Calculated properties

rhombohedral C1 Fe2 Zn1 in R3m, No. 160 was studied in r2SCAN, where its local magnetic moment on Zn equals -0.06 μB and its local magnetic moment on C equals -0.11 μB. tetragonal Al2 Ga1 Sc3 in P4/mmm, No. 123 was studied in r2SCAN, where its reflectivity (450 nm) equals 54 %, its reflectivity (550 nm) equals 60 %, its reflectivity (633 nm) equals 61 % and its reflectivity (650 nm) equals 61 %. orthorhombic Cl7 Cu2 Rb3 in Ccce, No. 68 was studied in r2SCAN+rVV10, where its shear modulus G equals 10.6 GPa, its Young's modulus equals 27.6 GPa, its ν equals 0.30, its density equals 3.39 g cm⁻³, its B equals 22.5 GPa and its universal anisotropy factor A_U equals 1.2. Within r2SCAN, orthorhombic B1 Pd3 Pt1 in Imma, No. 74 is found to have a NN Pd–B separation of 2.07 angstrom and a NN Pt–B separation of 2.08 angstrom. Measurements on CaCl2 (Pnnm) find a band gap of 10.5 eV (single crystal, XPS and quantum yield). Within HSE06, cubic calcium dichloride in Pa-3, No. 205 is found to have a computed energy band gap of 6.89 eV. Within r2SCAN, BaCu2 in P6/mmm is found to have a cell volume per atom of 24.5 Å^3/atom. tetragonal Mn2 Mo1 Nb3 in P4/mmm, No. 123 was studied in r2SCAN, where its shear modulus G equals 56.4 GPa, its Young's modulus equals 149 GPa, its ν equals 0.32, its density equals 8.46 g cm⁻³, its B equals 138 GPa and its universal anisotropy factor A_U equals 0.98. tetragonal Au4 Si3 Y2 Zn1 in P-4m2, No. 115 was studied in r2SCAN, where its reflectivity (450 nm) equals 49 %, its reflectivity (550 nm) equals 48 %, its reflectivity (633 nm) equals 43 % and its reflectivity (650 nm) equals 43 %.